DFT results

WP2 (C2/m)
functional: r²SCAN
wavelength of the dip in R(λ): 710 nm
reflectivity at the dip wavelength: 40 %

Y3Cu2Al9 (Immm)
functional: r²SCAN
second-order elastic constant C11: 175 GPa
second-order elastic constant C12: 55.8 GPa
second-order elastic constant C13: 45.7 GPa
second-order elastic constant C22: 158 GPa
second-order elastic constant C23: 49.8 GPa
second-order elastic constant C33: 167 GPa

Mo3Fe (Pm-3n)
functional: PBEsol
bulk modulus: 260 GPa

BaPt4As6 (C2/c)
functional: r²SCAN
highest infrared-active longitudinal optical mode frequency: 267 cm⁻¹

LiHgGaF6 (P-31c)
functional: r²SCAN
Li-site Vzz: -0.013 ×10²¹ V/m²
EFG asymmetry parameter η at the Li site: 0.00
unsigned quadrupole coupling constant (QCC) of Li: 0.013 MHz
Li NQR frequency ν_NQR (highest line): 0.006 MHz
Ga-site Vzz: 0.82 ×10²¹ V/m²
EFG asymmetry parameter η at the Ga site: 0.00

LaGdO3 (Pnma)
functional: r²SCAN
remark: the magnetic order is undecided
net magnetization: 0.00 Bohr magnetons per atom

Ca2Pd3Sn2 (R3m)
functional: r²SCAN
unscreened plasma energy of the conduction electrons: 4.40 eV
minimum unscreened plasma energy over polarizations: 4.07 eV
ħω of the lowest plasmon: 11.98 eV
total solar absorptance of an opaque surface: 39 %
fraction of daylight transmitted by a 10-nm-thick film: 39 %
spectral width of the hyperbolic regime: 0.00 eV

Zn2SnGeAs4 (I-4)
functional: HSE06
ε_inf: 12.1
index of refraction (n): 3.48
linear birefringence: 0.034
below-bandgap Fresnel reflectance: 0.306
electronic contribution to the polarizability: 35.9 Å³ per formula unit

KY3F10 (Fm-3m), vacancy on the F sublattice (V_F), 48h site at (0, 0.17, 0.17)
functional: HSE06
remark: further charges may be stable
E(+/0) - E_VBM: 7.54 eV
E_CBM - E(+/0): 1.63 eV
E(0/-) - E_VBM: 8.23 eV
E_CBM - E(0/-): 0.93 eV

Sr2CuO2Br2 (I4/mmm)
functional: r2SCAN+rVV10
net magnetization: 0.00 Bohr magnetons per atom

skutterudite Co2Ge3S3
functional: r²SCAN
calculated direct gap Eg^dir: 0.91 eV

AuTi on amorphous HfO2
functional: r2SCAN with HSE06 band edges
remark: a learned potential made the glass; doubtful
p-type SBH: 4.22 eV

NiH2F6 (C2/c)
functional: r2SCAN+U shifted to the HSE06 gap
589 nm refractive index for polarization 18° off the c-axis: 1.36
refractive index for 589 nm light polarised parallel to the b-axis: 1.42
index of refraction at 589 nm along a principal axis tilted 36° from a: 1.49

Ca6PdZn5 (Cmmm)
functional: r²SCAN
CIELAB lightness: 74
a* (CIELAB colour): 9
CIELAB b* (+ yellow, − blue): 1
chroma (C*ab): 9

cubic scandium oxide, Zr substitutional on Sc complexed with a Zr substitutional on Sc (Zr_Sc–Zr_Sc)
functional: HSE06
E(2+/0) - E_VBM: 4.73 eV
E_CBM - E(2+/0): 0.96 eV
E(0/-) - E_VBM: 5.51 eV
E_CBM - E(0/-): 0.19 eV
E(-/2-) - E_VBM: 5.60 eV
E_CBM - E(-/2-): 0.10 eV

La3Pd13B2 (P6/mmm)
functional: r²SCAN
B-site Vzz: -0.59 ×10²¹ V/m²
EFG asymmetry parameter η at the B site: 0.00
unsigned quadrupole coupling constant (QCC) of B: 0.578 MHz
B NQR frequency ν_NQR (highest line): 0.289 MHz

AgGa4S7 (Pmn2_1)
functional: r2SCAN+rVV10 shifted to the HSE06 gap
photon energy hν at the 10 per micron onset of direct absorption: 0.54 eV
ideal PCE at 0.5 μm absorber thickness (direct transitions only): 15.1 %

Ag3PSe4 (Pmn2_1), C substitutional on P (C_P), 1 out of 4
functional: r²SCAN
a: 7.865 Å
unit cell dimension b: 7.292 Å
lattice constant c: 6.609 Å
average distance from the dopant site to its 4 nearest neighbors: 2.000 Å
lattice volume change on a per-atom basis: -2.828 %

Nb3Fe8Ga (R3m)
functional: r²SCAN
Ga-site Vzz: -0.35 ×10²¹ V/m²
EFG asymmetry parameter η at the Ga site: 0.00
unsigned quadrupole coupling constant (QCC) of Ga: 1.43 MHz
Ga NQR frequency ν_NQR (highest line): 0.715 MHz

La3Pt2B2N3 (I4/mmm)
functional: r²SCAN
remark: metallic, and in good metals electrons carry most of the heat
K/G: 1.99
compressional wave velocity: 5.43 km/s
vt: 2.98 km/s
average acoustic velocity: 3.32 km/s
T_Debye: 398 K
κph,min: 1.0 W/m·K

SrNi4GeP2 (P4/mmm)
functional: r²SCAN
Sr-site Vzz: -2.96 ×10²¹ V/m²
EFG asymmetry parameter η at the Sr site: 0.00
unsigned quadrupole coupling constant (QCC) of Sr: 21.8 MHz
Sr NQR frequency ν_NQR (highest line): 3.64 MHz
Ni-site Vzz: 0.88 ×10²¹ V/m²
EFG asymmetry parameter η at the Ni site: 0.62

Mg2TiTa2O8 (C2/c)
functional: r2SCAN+U
electron effective mass for density of states calculations: 8.1 m_e
NC (300 K): 5.8e+20 cm⁻³
ΔE to next CB (same spin): 0.02 eV
hole effective mass mp*: 15 m_e
DOS effective mass m*_DOS (holes): 16 m_e
Nv at 300 K: 1.6e+21 cm⁻³

La3SnO6 (R-3), (10-11) surface, ending in O over La
functional: r²SCAN
γ_avg: 0.87 J m-2
depth of empty surface states below the conduction band minimum: 0.36 eV
mean tensile surface stress τ (in-plane average): 0.6 N/m

Mg6InAl (P4/mmm), neutral vacancy on the Mg sublattice (V_Mg) (next to 4 Al and 8 Mg), 32 atoms per supercell
functional: PBEsol
near-Fermi-level density of states (DOS, window half-width ≈ 0.4 eV): 0.429 states/eV per atom

Al2(B3O7)(OH) (Pnma), (001) slab, top layer O, then 2 Al, from the bulk band edges
functional: HSE06
conduction band minimum below the vacuum level: 1.48 eV

Ga3Al4P7 (I-4m2), lattice parameters set to Ga3Al4As7 values
functional: HSE06
calculated band gap Eg: 2.35 eV

MgFeV(P2O7)2 (P1)
functional: r2SCAN+U
formation energy: -2.49 eV per atom

InGaVF6 (P312)
functional: r2SCAN+U
In-site Vzz: -2.67 ×10²¹ V/m²
EFG asymmetry parameter η at the In site: 0.00
unsigned quadrupole coupling constant (QCC) of In: 49.8 MHz
In NQR frequency ν_NQR (highest line): 8.30 MHz
Ga-site Vzz: 1.29 ×10²¹ V/m²
EFG asymmetry parameter η at the Ga site: 0.00

Sr2VN3 (C2/c), (010) slab, top layer 2 Sr, then 2 N
functional: r²SCAN
occupied surface-state energy referenced to the valence band top: 0.12 eV
depth of empty surface states below the conduction band minimum: 0.21 eV
mean of the two principal surface stresses (tension positive): 1.4 N/m

Ba2SrS3 (Immm)
functional: r2SCAN+rVV10
pressure derivative of the band gap: -35.0 meV/GPa
calculated ∂Eg/∂(ln V): 1.70 eV
calculated volume deformation potential of the minimum direct band gap: 2.33 eV
B: 48.5 GPa

Pt2TiAl (C2/m)
functional: r²SCAN
unsigned quadrupole coupling constant (QCC) of Al: 6.15 MHz
Al NQR frequency ν_NQR (highest line): 1.69 MHz

CmHBr2 (P6_3/mmc), for T = 300 K
functional: r2SCAN+rVV10
50% thermal conductivity accumulation frequency: 54 cm⁻¹
90% thermal conductivity accumulation frequency: 97 cm⁻¹